{"formula": "orthorhombic Cu8SiSe6", "xc": "r2SCAN with HSE06 band edges", "remark": "By its imaginary polar vibration the perfect crystal would distort at 0 K, and these numbers are for the undistorted form", "n-type doping limit below the CBM [eV]": 0.78}
{"formula": "YInF6", "sg": "Fm-3m", "xc": "r2SCAN with HSE06 band edges", "remark": "only lower bounds", "n-type doping limit below the CBM [eV]": 1.34}
{"formula": "Tl3BS3", "sg": "P2_1/m, monoclinic", "xc": "r2SCAN with HSE06 band edges", "n-type doping limit below the CBM [eV]": 0.24}
{"formula": "C14H12Ag2N8S2", "sg": "Aea2, orthorhombic", "xc": "r2SCAN+rVV10 with HSE06 band edges", "remark": "only lower bounds", "n-type doping limit below the CBM [eV]": 0.44}